Computed values

Formula & Symmetry & Case & Theory & Remark & E$_{surf}$ [J m⁻²] \\
\hline
monoclinic Sc$_{4}$TiO$_{4}$Se$_{4}$ & C2/m & (001)-oriented surface, 16.2 Å film & HSEsol & doubtful: it includes the strain energy of another functional's geometry & 0.97 \\
tetragonal FePt$_{4}$Ni$_{3}$ & I4/mmm & (100)-oriented surface, 5.7 Å film & EAM (force field) & - & 2.52 \\
cubic Mg$_{16}$Al$_{13}$ & I-43m & (110)-oriented surface & r²SCAN & - & 0.71 \\
tetragonal Hf$_{2}$Ru & P4/mmm & (101)-oriented surface, 12.3 Å film & GGA-PBEsol & - & 2.48 \\
Ti2GaSi3 & Amm2 & (111) surface & r²SCAN & - & 1.76 \\
La3Ni2Ge2 & Immm & (100) surface, 10.6 Å film & LDA & doubtful: it includes the strain energy of another functional's geometry & 1.25 \\
orthorhombic AgTe$_{5}$ & Cmcm & (100)-oriented surface & r2SCAN+rVV10 & - & 0.36 \\
CsCl-type ScCd & - & (211)-oriented surface & r²SCAN & - & 1.33 \\